Simulation summary

PBEsol+DMFT predicts that Sn2IrRhBa (I-4m2) has a γ of 4.950 mJ/(mol K²).

r2SCAN+rVV10 gives ZnLa6N2 (I4/mmm) an energy above the hull (EAH) of 87 meV/atom, a cohesive energy (E_coh) of 4.80 eV per atom, a D(E_F) of 0.91 per eV per atom, an unrenormalized Sommerfeld coefficient γ_0 of 19.35 mJ/(mol K²) and a theoretical density of 6.54 g/cm3.

r2SCAN, harmonic gives TiLaSbO6 (P312) a high-to-low edge ratio of the lowest-lying vibrational band gap at the r2SCAN level (1 if no gap opens) of 1.03, a r2SCAN-calculated energy of zero-point motion of 67.4 meV/atom and a vibrational entropy S_vib at 298 K (r2SCAN) of 177.3 J/(mol K).

r2SCAN gives Ti5Si3 (I4/mcm) a vibrational entropy S_vib at T = 50 K of 5.6 J/(mol K), a vibrational entropy S_vib at T = 100 K of 35.2 J/(mol K), a vibrational entropy S_vib at T = 200 K of 114.4 J/(mol K), a vibrational entropy S_vib at T = 298 K of 178.4 J/(mol K), a vibrational entropy S_vib at T = 600 K of 308.0 J/(mol K) and a vibrational entropy S_vib at T = 1000 K of 407.2 J/(mol K). When Ti5Si3 (hexagonal, P63/mcm) is measured, the standard entropy is 218 J/(mol K) (298 K).